The (210) face of luzonite-type GaIn3As4 (P-43m, cubic) (a half layer of InGa termination above As) was studied in r²SCAN+rVV10, where its occupied surface-state level above the bulk VBM equals 0.38 eV and its directionally averaged tensile surface stress equals 1.1 N/m.
Within r²SCAN, harmonic, ilmenite-type NaNbO3 (R-3) is found to have a min. optical phonon freq. at Γ (DFT-r2SCAN, neg. if imag.) of 166 cm⁻¹, a r2SCAN maximum zone-center phonon frequency without the nonanalytic correction of 795 cm⁻¹, a r2SCAN minimum phonon frequency ω_min over cell-doubling modes (< 0 if imaginary) of 64 cm⁻¹, a most negative vibrational frequency with the r2SCAN meta-GGA (0 if all frequencies are real) of 0 cm⁻¹, a maximum phonon wavenumber at the r2SCAN level of 813 cm⁻¹ and a r²SCAN mean phonon frequency of 356 cm⁻¹.
Within r²SCAN, AgPt3P (C2/m, monoclinic) is found to have an imaginary part of the interband dielectric function at 3 eV of 9.8 and an imaginary part of the interband dielectric function at 5 eV of 8.2.
Within r²SCAN, the (110) face of Cu2LuO4 (C2/c, monoclinic) (a half layer of Cu termination above LuO, from the bulk band edges) is found to have a surface electron affinity of 5.30 eV.
A lithium-for-beryllium substitution in Be3Se2S (Imm2, orthorhombic) was studied in r²SCAN+rVV10, against HSE06's band edges, where its dopant acceptor level above the VBM equals 0.46 eV and its ionization energy of the deepest defect level, measured from the nearer band edge equals 0.46 eV.
Within r²SCAN+U, HfNi2GeO6 (R3, rhombohedral) is found to have an electron effective mass m* of 8.90 m_e.
Within r²SCAN+rVV10 shifted to the HSE06 gap, Pu2K3SbTe6 (C2/m, monoclinic) is found to have a refractive index n (λ → ∞) of 2.61, an optical dielectric constant of 6.81, a n(589 nm) of 2.93, a zero-frequency electronic birefringence Δn(0) of 0.283, a Δn at 589 nm of 0.541 and an absorption threshold for vertical transitions at α = 1 μm⁻¹ of 2.15 eV.
Within r²SCAN, Ir2Y3Si4 (C2/m, monoclinic) is found to have an average volume per atom of 18.7 Å^3/atom.
Within HSE06, a carbon-on-silicon antisite next to an oxygen-for-carbon substitution in 4H-silicon carbide is found to have a total magnetic moment in charge state +2 of 0 μB, a total magnetic moment in charge state +1 of 1 μB and a total magnetic moment in charge state 0 of 0 μB.
orthorhombic lanthanum indate (at 600 K) was studied in r²SCAN, where its κ_ph equals 2.1 W/(m·K), its lattice thermal conductivity κ_l in the absence of isotopic disorder equals 2.1 W/(m·K), its phonon thermal conductivity κ_ph in grains of size 100 nm equals 1.8 W/(m·K), its phonon thermal diffusivity equals 0.76 mm²/s, its C_V/V equals 2.80 MJ/(m³ K) and its heat-capacity-weighted anharmonic linewidth-to-frequency ratio in percent equals 7.8.
NiVAs2 (Pnma, orthorhombic) was studied in r²SCAN, where its 3d-projected local density of states at the Fermi level per eV per vanadium atom equals 0.81, its 3d-projected local density of states at the Fermi level per eV per nickel atom equals 0.40, its 4s-projected local density of states at the Fermi level per eV per arsenic atom equals 0.023 and its 4p-projected local density of states at the Fermi level per eV per arsenic atom equals 0.17.
Sn4Ir (P4/nbm, tetragonal) was studied in PBEsol, where its heat of formation equals -0.24 eV atom⁻¹.
Within r²SCAN, Ga3In3PAs5 (Pmm2, orthorhombic) is found to have a heat of formation of -0.40 eV atom⁻¹.
Within r²SCAN, the (11-22) face of AlLu3 (P6_3/mmc, hexagonal) is found to have a surface energy γ of 1.34 J/m^2.
Bi2Cu2ZrO4Se2 (I4/mmm) was studied in r²SCAN, where its shear modulus μ equals 52.1 GPa, its elastic modulus (E) equals 136 GPa, its Poisson's ratio equals 0.30, its volumetric mass density equals 8.41 g/cm³, its incompressibility K equals 111 GPa and its universal anisotropy index A^U equals 0.59.
Within r²SCAN shifted to the HSE06 gap, PaLaN2Te (I4mm, tetragonal) is found to have a calculated optical absorption onset relative to E_g of 0.07 eV, an absorption threshold for vertical transitions at α = 10 μm⁻¹ of 2.43 eV, an absorption coefficient at 589 nm from direct transitions of 1.0 per μm and an ideal solar cell efficiency for a 0.5 μm thick absorber with direct absorption only of 19.8 %.